{"formula": "orthorhombic Ni3Sb", "xc": "DFT-r2SCAN", "unit-cell volume (8 atoms) [Å³]": 100.2, "volume per atom [Å³]": 12.53}
{"formula": "Zr2TaN3", "sg": "Immm, #71", "xc": "DFT-r2SCAN", "unit-cell volume (12 atoms) [Å³]": 138.2}
{"formula": "Sr2RuBO6", "sg": "Fm-3m, #225", "xc": "DFT-r2SCAN", "remark": "not the ground state", "unit-cell volume [Å³]": 414.9, "number of formula units Z": 4, "volume per atom [Å³]": 10.37}
{"formula": "SiGe2N4", "sg": "I-42d, #122", "xc": "WC", "unit-cell volume [Å³]": 304.9, "number of atoms in the cell": 28}
{"formula": "cobalt(II) selenide", "sg": "R3m, #160", "xc": "DFT-PBEsol", "unit-cell volume (hexagonal axes, 18 atoms) [Å³]": 264.8}
{"formula": "Ge3Si6C", "sg": "R3m", "xc": "GFN1-xTB (tight binding)", "unit-cell volume (hexagonal axes) [Å³]": 610.3, "number of atoms in the cell": 30}
{"formula": "La2ZnHgHf2As6", "sg": "Pm, #6", "xc": "DFT-PBEsol", "unit-cell volume (12 atoms) [Å³]": 268.0}
{"formula": "Fe3Sn", "sg": "Fm-3m, #225", "xc": "DFT-PBEsol", "unit-cell volume [Å³]": 206.9, "number of formula units Z": 4, "volume per atom [Å³]": 12.93}
{"formula": "Rb2Li2GeO4", "sg": "P-1", "xc": "DFT-r2SCAN", "unit-cell volume [Å³]": 269.3, "number of formula units Z": 2}
{"formula": "LaRuZn", "sg": "P-62m, #189", "xc": "PET-MAD-S 1.6 (machine-learned potential)", "unit-cell volume (9 atoms) [Å³]": 179.5, "volume per atom [Å³]": 19.94}
{"formula": "antimony tribromide", "sg": "P-1, #2", "xc": "rVV10", "unit-cell volume (8 atoms) [Å³]": 273.7, "volume per atom [Å³]": 34.21}
{"formula": "Au2Ag", "sg": "Pnma", "xc": "MACE-MPA-0 (machine-learned potential)", "unit-cell volume (12 atoms) [Å³]": 216.1, "volume per atom [Å³]": 18.01}